DFT results

CuGaSeTe (space group I2₁2₁2₁) was studied in SCAN (remark: doubtful: it includes the strain energy of another functional's geometry), where its heat of formation equals -0.38 eV/atom. Ti₂Al (space group Cmcm) was studied in DFT (r2SCAN), where its heat of formation equals -0.33 eV/atom. Within r²SCAN+D4, TlHgCl₃ (space group Pnma) is found to have a heat of formation of -1.03 eV/atom. Within DFT (r2SCAN), ScRuMoO6 (space group Pmmn) is found to have a heat of formation of -2.28 eV/atom. Within hybrid DFT (HSE06), Nb₃HfCN₃ (space group P4mm) (remark: doubtful: it includes the strain energy of another functional's geometry) is found to have a heat of formation of -1.13 eV/atom. Within PET-MAD-S 1.6 (machine-learned potential), MgHg3Se2Te2 (space group Cmm2) is found to have a heat of formation of -0.48 eV/atom. Sc₆CuGa₂ (space group P6̄2m) was studied in DFT (PBEsol), where its heat of formation equals -0.36 eV/atom. Within PET-OMAD-S (machine-learned potential), LiTiRhSi (space group F4̄3m) is found to have a heat of formation of -0.79 eV/atom. Within DFT (r2SCAN), Mg8InAl2 (space group Imm2) is found to have a heat of formation of 0.00 eV/atom. AgCuHfSe₃ (space group Cmcm) was studied in DFT (r2SCAN), where its heat of formation equals -0.79 eV/atom. When BN (F-43m) is measured, the formation enthalpy is -266.8 kJ/mol (cubic (c-BN), 298 K, fluorine combustion calorimetry). c-BN was studied in r²SCANh, where its heat of formation equals -1.35 eV/atom. Within DFT-LDA, GaAl₅As₅Sb (space group P3m1) is found to have a heat of formation of -0.40 eV/atom.